Simulation summary

Task: estimate the r²SCAN result for MgIn8Sn2 (space group C2/m, No. 12).
Answer: E_coh 2.45 eV/atom, D(EF) 0.37 per eV per atom, band-structure Sommerfeld coefficient γ_band 9.7 mJ/(mol K²), ρ 6.26 g cm⁻³ and formation enthalpy with spin-orbit coupling 0.045 eV/atom

Q: What does r²SCAN give for La2Mg16Bi (space group R3m, No. 160)?
A: The energy above hull (E_hull) is 61 meV/atom, the E_coh is 2.10 eV/atom, the D(EF) is 0.41 per eV per atom, the band-structure Sommerfeld coefficient γ_band is 18.2 mJ/(mol K²), the ρ is 3.06 g cm⁻³ and the formation enthalpy with spin-orbit coupling is -0.120 eV/atom.

Q: What does r²SCAN give for Ca2PdPt3Si4 (space group P-4m2)?
A: The energy above hull (E_hull) is 0.0 meV/atom, the E_coh is 5.38 eV/atom, the D(EF) is 0.41 per eV per atom, the band-structure Sommerfeld coefficient γ_band is 9.7 mJ/(mol K²), the ρ is 8.45 g cm⁻³ and the formation enthalpy with spin-orbit coupling is -0.974 eV/atom.

Task: estimate the PBEsol+DMFT result for PdPbI6 (space group R-3m, No. 166).
Answer: γ 5.864 mJ/(mol K²)

Q: What does r²SCAN give for YbAuSi (space group Imm2)?
A: The energy above hull (E_hull) is 0.0 meV/atom, the E_coh is 4.19 eV/atom, the D(EF) is 0.52 per eV per atom, the band-structure Sommerfeld coefficient γ_band is 3.69 mJ/(mol K²), the ρ is 11.29 g cm⁻³ and the formation enthalpy with spin-orbit coupling is -0.848 eV/atom.

Q: What does r²SCAN give for ZrPtIn5 (space group P4/mmm)?
A: The energy above hull (E_hull) is 85 meV/atom, the E_coh is 3.70 eV/atom, the D(EF) is 0.40 per eV per atom, the band-structure Sommerfeld coefficient γ_band is 6.58 mJ/(mol K²), the ρ is 9.19 g cm⁻³ and the formation enthalpy with spin-orbit coupling is -0.362 eV/atom.

Q: What does r²SCAN give for Y3MgSc3S8 (space group R-3m)?
A: The energy above hull (E_hull) is 17 meV/atom, the E_coh is 5.50 eV/atom, the D(EF) is 0.29 per eV per atom, the band-structure Sommerfeld coefficient γ_band is 10.2 mJ/(mol K²) and the ρ is 3.71 g cm⁻³.

Task: estimate the r²SCAN result for V2Mn2Ga (space group Pm, No. 6).
Answer: energy above hull (E_hull) 29 meV/atom, E_coh 3.99 eV/atom, D(EF) 0.17 per eV per atom, band-structure Sommerfeld coefficient γ_band 2.00 mJ/(mol K²) and ρ 6.89 g cm⁻³

Task: estimate the PBEsol+DMFT result for RuCo8 (space group I4/mmm, No. 139).
Answer: γ 73.665 mJ/(mol K²)

Q: What does r²SCAN give for Mg2Fe12P7 (space group Pm, No. 6)?
A: The energy above hull (E_hull) is 34 meV/atom, the E_coh is 4.32 eV/atom, the D(EF) is 0.40 per eV per atom, the band-structure Sommerfeld coefficient γ_band is 19.9 mJ/(mol K²) and the ρ is 5.99 g cm⁻³.

Q: What does PET-OMAD-S (machine-learned potential) give for HfNbCN (space group P4/mmm)?
A: The standard entropy at 298.15 K is 82.76 J/(mol K).

Task: estimate the r²SCAN result for La2PdAl6Si4 (space group R-3m, No. 166).
Answer: energy above hull (E_hull) 0.0 meV/atom, E_coh 4.54 eV/atom, D(EF) 0.25 per eV per atom, band-structure Sommerfeld coefficient γ_band 7.7 mJ/(mol K²) and ρ 4.06 g cm⁻³

Task: estimate the harmonic phonons (r²SCAN+U, with PBEsol+U's Born charges) result for YCr(BO3)2 (space group R-3, No. 148).
Answer: high-to-low edge ratio of the lowest vibrational band gap in r2SCAN with a Hubbard U correction (1 if no gap exists) 1.07, zero-point energy (r2SCAN+U) 100.3 meV/atom, vibrational entropy at 298 K (r2SCAN+U) 140 J/(mol K) and CV at 298 K (harmonic, r²SCAN+U) 155 J/(mol K)

Task: estimate the r²SCAN result for Na3B3O5(OH)2 (space group Pnma, No. 62).
Answer: vibrational entropy at 50 K 12 J/(mol K), vibrational entropy at 100 K 52 J/(mol K), vibrational entropy at 200 K 141 J/(mol K), vibrational entropy at 298 K 218 J/(mol K), vibrational entropy at 600 K 398 J/(mol K) and vibrational entropy at 1000 K 558 J/(mol K)

Task: estimate the r²SCAN result for Zr4Ni2N (space group Fd-3m, No. 227).
Answer: vibrational entropy at 50 K 20.3 J/(mol K), vibrational entropy at 100 K 69.3 J/(mol K), vibrational entropy at 200 K 154.7 J/(mol K), vibrational entropy at 298 K 214.9 J/(mol K), vibrational entropy at 600 K 330.4 J/(mol K) and vibrational entropy at 1000 K 417.9 J/(mol K)

Task: estimate the r²SCAN result for LaMnZn11 (space group C2/m, No. 12).
Answer: energy above hull (E_hull) 45 meV/atom, E_coh 2.00 eV/atom, D(EF) 0.24 per eV per atom, band-structure Sommerfeld coefficient γ_band 7.3 mJ/(mol K²) and ρ 7.34 g cm⁻³

Task: estimate the r²SCAN result for ScAuGa5 (space group P4/mmm).
Answer: energy above hull (E_hull) 94 meV/atom, E_coh 3.39 eV/atom, D(EF) 0.34 per eV per atom, band-structure Sommerfeld coefficient γ_band 5.60 mJ/(mol K²), ρ 7.75 g cm⁻³ and formation enthalpy with spin-orbit coupling -0.307 eV/atom

Task: estimate the r²SCAN result for B2 AuZn.
Answer: constant-volume heat capacity at 50 K 28.0 J/(mol K), constant-volume heat capacity at 100 K 41.4 J/(mol K), constant-volume heat capacity at 200 K 47.4 J/(mol K), constant-volume heat capacity at 298 K 48.8 J/(mol K), constant-volume heat capacity at 600 K 49.6 J/(mol K) and constant-volume heat capacity at 1000 K 49.8 J/(mol K)
Experiment gives it a heat capacity of 52.6 J/(mol K) (298 K).

Q: What does r²SCAN+U give for Mg3FeO4 (space group P21/m)?
A: The constant-volume heat capacity at 50 K is 7.2 J/(mol K), the constant-volume heat capacity at 100 K is 42.4 J/(mol K), the constant-volume heat capacity at 200 K is 115.2 J/(mol K), the constant-volume heat capacity at 298 K is 152.0 J/(mol K), the constant-volume heat capacity at 600 K is 185.6 J/(mol K) and the constant-volume heat capacity at 1000 K is 194.4 J/(mol K).

Q: What does PBEsol+DMFT give for Zr2Sn2FeNi (space group P42_12, No. 90)?
A: The γ is 6.462 mJ/(mol K²).

Q: What does PBEsol+DMFT give for Nb6BiSb (space group Pm-3, No. 200)?
A: The γ is 7.808 mJ/(mol K²).

Task: estimate the PBEsol+DMFT result for TiSn2 (space group I4/mmm, No. 139).
Answer: γ 9.468 mJ/(mol K²)

Q: What does r²SCAN give for Y3Ir2Ga9 (space group Immm, No. 71)?
A: The energy above hull (E_hull) is 64 meV/atom, the E_coh is 4.42 eV/atom, the D(EF) is 0.25 per eV per atom, the band-structure Sommerfeld coefficient γ_band is 8.1 mJ/(mol K²), the ρ is 8.61 g cm⁻³ and the formation enthalpy with spin-orbit coupling is -0.688 eV/atom.

Task: estimate the r²SCAN result for Sr2TiRuO6 (space group I4/m).
Answer: constant-volume heat capacity at 50 K 34 J/(mol K), constant-volume heat capacity at 100 K 90 J/(mol K), constant-volume heat capacity at 200 K 165 J/(mol K), constant-volume heat capacity at 298 K 201 J/(mol K), constant-volume heat capacity at 600 K 235 J/(mol K) and constant-volume heat capacity at 1000 K 244 J/(mol K)

Task: estimate the r²SCAN result for EuAl2AmO6 (space group Imm2, No. 44).
Answer: energy above hull (E_hull) 8 meV/atom, E_coh 6.17 eV/atom, D(EF) 0.61 per eV per atom, band-structure Sommerfeld coefficient γ_band 14.3 mJ/(mol K²), ρ 8.66 g cm⁻³ and formation enthalpy with spin-orbit coupling -3.327 eV/atom

Task: estimate the PBEsol+DMFT result for Ta5Mo (space group Cmmm, No. 65).
Answer: γ 15.840 mJ/(mol K²)

Task: estimate the r²SCAN result for Mg3NiPd2Ga3 (space group P-62m, No. 189).
Answer: energy above hull (E_hull) 38 meV/atom, E_coh 3.44 eV/atom, D(EF) 0.33 per eV per atom, band-structure Sommerfeld coefficient γ_band 7.02 mJ/(mol K²) and ρ 6.53 g cm⁻³

Q: What does PBEsol+DMFT give for ThCr2Si2-type LaNi2As2 (+1.5% biaxial strain in the (001) plane)?
A: The γ is 5.280 mJ/(mol K²).

Task: estimate the r²SCAN+rVV10 result for Tc2Br8F (space group P-1).
Answer: energy above hull (E_hull) 55 meV/atom, E_coh 3.03 eV/atom, D(EF) 0.44 per eV per atom, band-structure Sommerfeld coefficient γ_band 11.3 mJ/(mol K²) and ρ 4.56 g cm⁻³

Q: What does PET-OMAD-S (machine-learned potential) give for AlSiCN (space group P3m1, No. 156)?
A: The lowest ω_opt(Γ) (< 0 if imaginary) is 234.3 cm-1, the average linear thermal expansion coefficient at room temperature is 2.725 ppm/°C, the CTE perpendicular to c at room temperature is 2.104 ppm/°C, the linear thermal expansion coefficient parallel to the c axis at room temperature is 3.969 ppm/°C, the Grüneisen parameter at room temperature is 0.697 and the isobaric heat capacity Cp at room temperature is 58.76 J/(mol K).

Q: What does PBEsol+DMFT give for the MnN(110) surface (space group I4/m, No. 87) (15.8 Å film)?
A: The γ is 6.252 mJ/(mol K²).

Task: estimate the r²SCAN result for Sc2ZnAl3 (space group Fmmm).
Answer: energy above hull (E_hull) 16 meV/atom, E_coh 3.88 eV/atom, D(EF) 0.43 per eV per atom, band-structure Sommerfeld coefficient γ_band 6.06 mJ/(mol K²) and ρ 3.64 g cm⁻³